Simulation summary

crystal; symmetry; theory; result
TbCr4P2; Pnnm, No. 58; DFT-PBE; "unit cell volume 190.7 Å³; number of atoms in the cell 14"
Li3NbS3Te; R3m, No. 160; DFT-r2SCAN; "unit cell volume (hexagonal axes, 24 atoms) 708.8 Å³; volume per atom 29.54 Å³"
Ti3W2NiCu3; Cmcm, No. 63; DFT-r2SCAN; unit cell volume (36 atoms) 501.1 Å³
Mo4AlGeC2; P-6m2, No. 187; optPBE-vdW; unit cell volume (Z = 1) 108.6 Å³
K2SrTa2O7; I4/mmm, No. 139; MACE-MPA-0 (machine-learned potential); "unit cell volume (24 atoms) 358.2 Å³; volume per atom 14.93 Å³"
Sc3Pt2Sn3; P-62m, No. 189; DFT-r2SCAN; unit cell volume (Z = 1) 163.2 Å³
Li2PbF6; R3, No. 146; DFT-PBEsol; unit cell volume (hexagonal axes, 27 atoms) 339.0 Å³
ZrRu6P4; P-6m2; DFT-PBEsol; "unit cell volume 148.1 Å³; number of atoms in the cell 11"
Ce2O2Se; P-3m1, No. 164; DFT-PBEsol; "unit cell volume 92.89 Å³; number of atoms in the cell 5"
PdTe; R-3m, No. 166; r²SCAN+rVV10; "unit cell volume (hexagonal axes, 12 atoms) 271.7 Å³; volume per atom 22.64 Å³"
TaNbSe2Cl2; Pmn21, No. 31; optB86b-vdW; "unit cell volume 249.4 Å³; number of formula units Z 2; volume per atom 20.78 Å³"
K2ThSb2; P-3m1; MS1; "unit cell volume 193.2 Å³; number of atoms in the cell 5"
Ag5Pd; R32, No. 155; PET-MAD-S 1.6 (machine-learned potential); "unit cell volume (hexagonal axes) 306.3 Å³; number of atoms in the cell 18"
MoFe3Si2; P4/mmm, No. 123; DFT-r2SCAN; unit cell volume (6 atoms) 66.04 Å³
Mg2Zn2STe3; Pm, No. 6; PET-OMat-S (machine-learned potential); "unit cell volume 234.4 Å³; number of formula units Z 1"
Mg2Pd6Si; Fm-3m; DFT-r2SCAN; unit cell volume (36 atoms) 577.8 Å³
Ga2Al2As3P; Fmm2, No. 42; DFT-PBEsol; "unit cell volume 707.4 Å³; number of formula units Z 4"
wurtzite InAs; P63mc, No. 186; DFT-PBE; unit cell volume (Z = 2) 117.6 Å³
ZrSi; Cmmm, No. 65; DFT-PBEsol; unit cell volume (4 atoms) 70.37 Å³
Sc3PtC4; Immm; DFT-r2SCAN; "unit cell volume 188.2 Å³; number of formula units Z 2"
Ag5Ga6O12; P-3m1, No. 164; DFT-r2SCAN; "unit cell volume 565.3 Å³; number of formula units Z 2; volume per atom 12.29 Å³"
LiNbO3; P-1, No. 2; DFT-r2SCAN; "unit cell volume 123.1 Å³; number of atoms in the cell 10"
Zr2Ag; I4/mmm, No. 139; DFT-r2SCAN; unit cell volume (6 atoms) 127.8 Å³
V2H; P3221, No. 154; DFT-r2SCAN; unit cell volume (Z = 3) 87.12 Å³